## Ta2Nb2Pt in Cm, +1.2% uniaxial strain along [010]
SevenNet-l3i5 (machine-learned potential) results
wavenumber of the lowest-lying optical phonon at the Brillouin zone centre (negative if imaginary): 85.27 cm⁻¹

## Bi2SeY3 in P-3m1
r2SCAN+rVV10 results
remark: metallic, and in good metals electrons carry most of the heat
ratio of bulk to shear moduli (K/G): 1.63
longitudinal sound velocity vL: 4.06 km/s
shear sound velocity: 2.36 km/s
Debye sound velocity vD: 2.61 km/s
Debye temperature (ΘD): 255 K
minimum phonon thermal conductivity: 0.52 W/mK

## Ac2HgO8Os in C2/m
r2SCAN shifted to the HSE06 gap results
RI at 589 nm (along b): 2.83
refractive index at 32° from [001] at a wavelength of 589 nm: 2.94
n(589 nm) at 37° from the a axis: 3.26

## C10H8AgClN2 in C2/c
r2SCAN + spin-orbit coupling results
thermoelectric power of the undoped crystal at 900 K with density-of-states scattering: 913 μV/K